DFT results

rhombohedral K$_{2}$Hg(SO$_{4}$)$_{2}$ in R$\bar{3}$m, rhombohedral by r²SCAN => basal-plane hole effective mass 3.5 m₀, m$_{h}$* (∥ c) 7.5 m₀
orthorhombic Rb$_{4}$Cd$_{2}$PbSn in Amm2, orthorhombic by r²SCAN shifted to the HSE06 gap => n$_{∞}$ 3.34, high-frequency dielectric constant 11.2, refractive index n (λ = 589 nm) 4.03, double refraction at long wavelengths 0.726, birefringence at 589 nm 2.549, direct absorption edge (α = 1 μm⁻¹) 0.78 eV
orthorhombic CaMg$_{2}$CrN$_{4}$ in Pmn2$_{1}$, orthorhombic, at 600 K by r²SCAN => frequency at 50% cumulative lattice thermal conductivity for 100 nm grains 90 cm^-1, frequency at 90% cumulative lattice thermal conductivity for 100 nm grains 288 cm^-1
triclinic HgGa$_{2}$Se$_{3}$Te in P1, triclinic, $\mathrm{Se_{Hg}}^{0}$, 35-atom cell by HSE06 => calculated largest E$_{g}$ near the Fermi energy 1.708 eV, calculated energy gap between occupied and unoccupied states 1.708 eV
Li2MgSnS4 in I-4 by r²SCAN => electric field gradient V$_{zz}$ at S 14.1 ×10²¹ V/m², asymmetry parameter η of the S EFG tensor 0.21, size of the S NMR quadrupolar coupling C$_{Q}$ 23.6 MHz, highest S NQR frequency 11.9 MHz
tetragonal CsAgPo in P4/nmm, tetragonal by PET-MAD-S 1.6 (machine-learned potential) => V/N 38.0 Å³ per atom
orthorhombic Ag$_{5}$Zn$_{2}$Al in Pbam, orthorhombic by r²SCAN => interband ε$_{2}$ at 3 eV 6.8, interband ε$_{2}$ at 5 eV 3.2
orthorhombic KNi$_{4}$(PO$_{4}$)$_{3}$ in Pnnm, orthorhombic by r²SCAN+U => density of states effective mass for electrons 6.1 m₀, N$_{C}$ (300 K) 3.7e+20 cm^-3, CB1–CB2 separation within the CBM spin channel 0.00 eV, spin splitting between the conduction band edges 0.29 eV, effective mass (holes) 2.6 m₀, valence band DOS mass 3.4 m₀
triclinic Cd$_{2}$SnPbGe$_{2}$P$_{2}$As$_{2}$ in P1, triclinic by PBEsol => softest optical mode frequency at q = 0 (negative if unstable) 30.60 cm^-1
glassy Si$_{36}$C$_{43}$H$_{21}$ (at.%, 2.476 g/cm3) by r²SCAN (remark: a learned potential made the glass) => ε(0) 9.186
Er3Ga5O12 in Ia-3d by r²SCAN (remark: 4f levels left out) => hydrostatic pressure coefficient of the energy gap 38.0 meV/GPa, calculated bandgap volume deformation potential α$_{V}$ -6.94 eV, calculated change in the smallest direct energy gap per unit volumetric strain -6.94 eV, bulk modulus 183 GPa
triclinic C$_{10}$H$_{5}$BrO$_{3}$ in P$\bar{1}$, triclinic by r²SCAN+rVV10 => distance to the convex hull 308 meV per atom, E$_{coh}$ per atom 5.39 eV per atom, crystallographic density D$_{x}$ 2.06 g cm⁻³
monoclinic LaGaTe$_{2}$ in P2$_{1}$/m, monoclinic by r²SCAN+rVV10 => average La vibrational frequency ω$_{av}$ 103 cm^-1, average Ga vibrational frequency ω$_{av}$ 101 cm^-1, average Te vibrational frequency ω$_{av}$ 97 cm^-1
rhombohedral LiRuBi$_{2}$O$_{6}$ in R3, rhombohedral by HSE06 (remark: not the ground state) => max. atomic spin moment m$_{s}$ 2.058 Bohr magnetons
Eu5Sn3H in I4/mcm, (101) surface, ending in half a plane of Eu over half a plane of SnH, half a plane of Eu, Sn and Eu by r²SCAN => surface energy per unit area 0.82 J m⁻²
tetragonal PdCuGa$_{2}$ in P4/mmm, tetragonal by r²SCAN => number of electrons in occupied 4d states per Pd atom 9.3, normalized first moment of the occupied Pd 4d projected density of states about E$_{F}$ -3.89 eV, number of electrons in occupied 3d states per Cu atom 9.7, normalized first moment of the occupied Cu 3d projected density of states about E$_{F}$ -3.73 eV, number of electrons in occupied 4s states per Ga atom 1.1, normalized first moment of the occupied Ga 4s projected density of states about E$_{F}$ -7.36 eV
Ga2SbAs in I-42d by r²SCAN+rVV10 => V/N 25.3 Å³ per atom
Os2FeSb in Fm-3m, (210) surface by r²SCAN => workfunction 4.70 eV
tetragonal Ta$_{4}$NiPt in I422, tetragonal by HSE06 => Debye temperature derived from elastic moduli 343.4 K
rhombohedral NaZr$_{2}$TaC$_{2}$S$_{2}$ in R$\bar{3}$m, rhombohedral by r²SCAN => V/N 15.3 Å³ per atom
CaFe2O4-type strontium scandate by r²SCAN => lattice thermal conductivity along the most conductive direction at 300 K (BTE, r2SCAN) 11.10 W/m-K
C4H6AgN3O5 in Pnma by r²SCAN+rVV10 => average volume of silver atoms by Bader partitioning 19.1 Å^3, average volume of carbon atoms by Bader partitioning 6.6 Å^3, average volume of oxygen atoms by Bader partitioning 14.6 Å^3, average volume of nitrogen atoms by Bader partitioning 11.1 Å^3, average volume of hydrogen atoms by Bader partitioning 4.6 Å^3
tetragonal CaCoC in P4$_{2}$/mmc, tetragonal, double counting: fixed, bands: pbesol, kelvin: 600 by PBEsol+DMFT at 600 K with a fixed double counting, paramagnetic => DMFT bandgap E$_{g}$ in the PM phase 0.0 eV, max. long-lived local moment m$_{z}$ (DMFT, PM phase) 1.10 Bohr magnetons, largest DMFT instantaneous local moment m$_{inst}$ along the spin quantisation axis 1.59 Bohr magnetons
orthorhombic LaHf$_{2}$F$_{11}$ in Ibam, orthorhombic by r²SCAN => size of the Hf NMR quadrupolar coupling C$_{Q}$ 1203 MHz, highest Hf NQR frequency 250 MHz
rhombohedral Ra2PbCeO6 in R-3 by r²SCAN => V/N 17.0 Å³ per atom
triclinic Na$_{2}$TlTiBr$_{6}$ in P1, triclinic by r²SCAN+U+rVV10 => distance to the convex hull 42 meV per atom, crystallographic density D$_{x}$ 4.26 g cm⁻³, spin-orbit-corrected formation energy per atom -1.422 eV per atom
orthorhombic HfZr$_{5}$In$_{6}$ in Immm, orthorhombic by r²SCAN => perceptual lightness L* 73, CIE a* 3, CIE 1976 b* coordinate 1, C* 3
wurtz-stannite Cu$_{2}$HgSiSe$_{4}$ by HSE06 => calculated E$_{gap}$ 1.05 eV
hexagonal KZnAs in P6$_{3}$/mmc, hexagonal by r²SCAN+rVV10 => rms vibrational amplitude of potassium along a single axis at T = 0 K 0.063 Å, rms vibrational amplitude of zinc along a single axis at T = 0 K 0.047 Å, rms vibrational amplitude of arsenic along a single axis at T = 0 K 0.047 Å
hexagonal La$_{8}$NiIn$_{3}$ in P6$_{3}$mc, hexagonal by r²SCAN => worst-axis ρ$_{0λ}$ 62.1 ×10⁻¹⁶ Ω m²
CoAgRu6 in P2/m, on the lattice of CoAgCu6 by PBEsol => total magnetic moment per atom 0.12 μB per atom
glassy (Al$_{2}$O$_{3}$)$_{0.408}$(SiO$_{2}$)$_{0.592}$ by r²SCAN+rVV10 (remark: a learned potential made the glass) => ⟨Z*⟩ of Al 2.76 e, ⟨Z*⟩ of O -1.71 e, ⟨Z*⟩ of Si 3.17 e